Computed values

crystal & symmetry & system & functional & result \\
\hline
Mg$_5$Lu intermetallic & P4/mmm, No. 123 & - & optPBE-vdW & atomic volume 24 Å^3/atom \\
AsF$_4$ & P1, No. 1 & at 3 GPa & GW (G₀W₀@r2SCAN) & calculated smallest direct gap 8.582 eV \\
Cs2TlIBr2 & P-3m1 & (01-13) surface & r²SCAN & surface energy per unit area 0.1 J m⁻² \\
Cu$_2$WO$_4$ (copper tungsten oxide) & P$\bar{1}$, No. 2 & at 300 K & r²SCAN & force from third-order IFCs as % of that from second-order IFCs at classical thermal displacements 18; percent of lattice heat conduction due to interband phonon tunneling 30 \\